Within r2SCAN+rVV10, Sr4P2BrCl (P2/m) is found to have an electron density of states mass of 1.0 m_e, an effective density of conduction states at 300 K of 2.6e+19 per cm³, a distance to the next conduction band of 0.00 eV, a hole mass of 3.2 m_e, a hole density of states mass of 4.4 m_e and an effective density of valence states at 300 K of 2.4e+20 per cm³. Ag2Ge2RuS5 (#1) was studied in r2SCAN+rVV10, where its volume equals 19.6 Å³/atom.